Computed values

crystal & theory & remark & index of refraction (n) for 633 nm light \\
\hline
In₀.₈₃Sn₀.₁₇O₁.₅₈₅ glass & r²SCAN with HSE06's shift & a learned potential made the glass & 2.146 \\
In₂O₃-SnO₂-Al₂O₃ glass (molar ratio 40.2:48.5:11.4) & r²SCAN with HSE06's shift & a learned potential made the glass & 2.038 \\